compound	space group	functional	result
YTa2O6	Pmc2_1	r2SCAN	volume of the unit cell 234.2 Å³; number of formula units Z 2
CaIn6Sn2	P-3m1	r2SCAN	volume of the unit cell 240.6 Å³; number of atoms in the cell 9; volume per atom 26.73 Å³
MoCuAl2	P4/mmm	PET-OMat-S (machine-learned potential)	volume of the unit cell 56.51 Å³; number of atoms in the cell 4
spinel tricobalt tetrasulfide	-	PBE0	volume of the unit cell 871.9 Å³; number of atoms in the cell 56